Calculated properties

compound, symmetry, functional, result
ZnCo4SiO8, Imm2, r²SCAN+U, E_form -1.63 eV atom⁻¹
cesium tetrabromopalladate(II), P4/mmm, r2SCAN, total magnetic moment per atom 0.00 μ_B/atom